{"formula": "ordered Ga0.5Al0.5N", "sg": "P3m1", "case": "bands: hse06, direction: fastest, kelvin: 300, field: 100, length: 50", "xc": "ensemble Monte Carlo (on r2SCAN's valleys corrected by HSE06)", "mean velocity of electrons over their first 50 nm at 100 kV/cm [10⁷ cm/s]": 1.92, "electron mobility along the field by Monte Carlo [cm²/(V s)]": 1500}